Computed values

Q: What does r2SCAN+rVV10 shifted to the HSE06 gap give for CsMnZr6I14 (space group Cmce)?
A: The theoretical excess of the optical onset over the energy gap is 0.10 eV, the direct-transition absorption onset at α = 10 × 10⁴ cm⁻¹ is 2.95 eV, the direct optical absorption coefficient α at λ = 589 nm is 0.015 per μm and the limiting efficiency of a 0.5-micrometre-thick solar cell based on the direct absorption spectrum is 18.1 %.

Task: estimate the r²SCAN result for a (001)-oriented Ni2PrGe2 surface (space group I4/mmm) (half a layer of Pr termination above Ge).
Answer: surface energy σ 1.43 J m-2